Computed values

Q: What does r2SCAN meta-GGA give for Na5Y4Si4O16F (I-4) (at 300 K)?
A: The cubic anharmonic force as a percentage of the harmonic force at classical thermal displacements is 14 and the coherences' conductivity κC as a percentage of total lattice thermal conductivity is 38.

Q: What does DFT (PBEsol) give for AuGaS2 (P4_2/m, No. 84)?
A: The hole effective mass (harmonic mean over directions) is 0.881 m_e, the G_Hill is 5.73 GPa, the VRH Young's modulus is 14.08 GPa, the elastic tensor component C11 is 12.74 GPa and the elastic tensor component C12 is -2.27 GPa.

Q: What does r2SCAN meta-GGA give for CuFe2Hf5 (P4/mmm, No. 123)?
A: The E_f is -0.08 eV/atom.

Q: What does r2SCAN meta-GGA give for Ba2BiErO6 (C2/m, No. 12)?
A: The hole effective mass along the b axis is 2.3 m_e, the hole eff. mass (c direction) is 2.3 m_e and the hole effective mass perpendicular to the bc plane is 3.1 m_e.

Task: estimate the r2SCAN meta-GGA result for CaMgPt4 (F-43m, No. 216).
Answer: volume-normalised absorption cross-section of a small spherical particle in water over 400–700 nm 18 μm²/μm³ and volume-normalised absorption cross-section of a small spherical particle in water over 700–1350 nm 5.0 μm²/μm³

Q: What does r2SCAN meta-GGA give for CmO2 (Fm-3m, No. 225) (-1% biaxial strain in the (111) plane) (remark: doubtful)?
A: The average DOS within approximately ±0.2 eV of the Fermi level is 0.583 states/eV per atom, the mean Fermi velocity ⟨vF⟩ is 2.013 10⁵ m/s and the near-EF spin polarization is 100 %.

Task: estimate the r2SCAN meta-GGA result for Ba2AgIn (P4/mmm).
Answer: principal component of the electric field gradient at the indium site -12.7 ×10²¹ V/m², η of the EFG at In 0.00, In quadrupolar coupling constant CQ (absolute value) 236 MHz and highest-frequency In NQR line 39.4 MHz

Task: estimate the r2SCAN+rVV10 result for HgLa12Ni6 (Im-3, No. 204).
Answer: bulk elastic modulus 43 GPa